DFT results

## Na4Ga3Ge3O12I sodalite
r²SCAN shifted to the HSE06 gap results
onset of direct absorption at 10 per μm: 5.74 eV
direct absorption at 589 nm: 0.00 per μm
efficiency of an ideal solar cell 0.5 μm thick by direct absorption: 0.0 %

## Sc3Cu4Si2 (#189)
r2SCAN results
remark: metallic, and in good metals electrons carry most of the heat
electronic thermal conductivity by Wiedemann Franz at 300 K: 35 W/(m K)
bulk over shear modulus: 1.77
longitudinal sound speed: 6.23 km/s
transverse sound speed: 3.54 km/s
mean sound speed: 3.93 km/s
Debye temperature: 470 K
minimum lattice thermal conductivity: 1.2 W/(m K)

## BaSrIn4 (P-6m2)
r2SCAN results
formation energy: -0.6 eV per atom

## Sr2V(BO3)2 (#166)
r²SCAN+U results
hole mass (in the ab plane): 5.0 m_e
hole mass (along c): 5.8 m_e